First-principles data

LDA predicts that SnPbO2 (P4mm) has a unit cell volume of 70.51 Å³, a number of formula units Z of 1 and a volume per atom of 17.63 Å³.
r2SCAN predicts that BeCdSi2As4 (I-4) has a unit cell volume of 342.6 Å³ and a number of atoms in the cell of 16.
BEEF-vdW predicts that V4InGaC2 (P-6m2) has a volume of the conventional unit cell of 102.3 Å³ and a number of formula units Z of 1.
r2SCAN+rVV10 predicts that CsCdAs (P6_3/mmc) has a unit cell volume of 205.7 Å³ and a number of formula units Z of 2.
PBEsol gives PbBe2P2 (P-3m1) a unit cell volume of 83.40 Å³ and a number of atoms in the cell of 5.
r2SCAN+rVV10 predicts that BiNb2O7 (P1) has a volume of the unit cell of 501.6 Å³ and a number of atoms in the cell of 40.
HSE06 gives Ba2SrNa (Pmmm) (remark: doubtful: it relaxed to a cell whose proportions differ from the given one's by over 8%) a conventional cell volume of 234.2 Å³, a number of atoms in the cell of 4 and a volume per atom of 58.54 Å³.
PBE gives Cs3LaF6 (Fm-3m) a unit cell volume (40 atoms) of 1113 Å³.